DFT results

When CrO6Sr2Ta (I4/m) is calculated with HSE06 hybrid DFT, the largest magnitude of the magnetisation integrated over one Cr-centred atomic sphere is 2.42 μ_B. When chromium(II) chloride (Pnnm) is calculated with HSE06 hybrid DFT, the largest magnitude of the magnetisation integrated over one Cr-centred atomic sphere is 3.45 μ_B. In experiments on it, the ordered moment is 3.68 μB (for Cr, 4.2 K). We ran HSE06 hybrid DFT on Na3CoO4 (Fmm2) and found that its largest magnitude of the magnetisation integrated over one Co-centred atomic sphere is 2.42 μ_B and its largest magnitude of the magnetisation integrated over one O-centred atomic sphere is 0.31 μ_B. When CuO10Si4Zn (P4/ncc) is calculated with HSE06 hybrid DFT, the largest magnitude of the magnetisation integrated over one Cu-centred atomic sphere is 0.77 μ_B. We ran HSE06 hybrid DFT on Ag3Cl8U (C222) and found that its largest magnitude of the magnetisation integrated over one U-centred atomic sphere is 1.06 μ_B. When Co2K3O6Pa (C2/m) is calculated with HSE06 hybrid DFT, the largest magnitude of the magnetisation integrated over one Co-centred atomic sphere is 2.65 μ_B. We ran HSE06 hybrid DFT on Cl6FeLiRb2 (Fm-3m) and found that its largest magnitude of the magnetisation integrated over one Fe-centred atomic sphere is 4.13 μ_B. We ran HSE06 hybrid DFT on V6O13 (Fmmm) and found that its largest magnitude of the magnetisation integrated over one V-centred atomic sphere is 0.82 μ_B and its largest magnitude of the magnetisation integrated over one O-centred atomic sphere is 0.23 μ_B. When O6Sr2VZr (P-1) is calculated with HSE06 hybrid DFT, the largest magnitude of the magnetisation integrated over one V-centred atomic sphere is 0.78 μ_B. When Br6Cu2K2Na (C2/m) is calculated with HSE06 hybrid DFT, the largest magnitude of the magnetisation integrated over one Cu-centred atomic sphere is 0.29 μ_B. We ran HSE06 hybrid DFT on NaAg3F6 (Amm2) and found that its largest magnitude of the magnetisation integrated over one Ag-centred atomic sphere is 0.56 μ_B and its largest magnitude of the magnetisation integrated over one F-centred atomic sphere is 0.17 μ_B.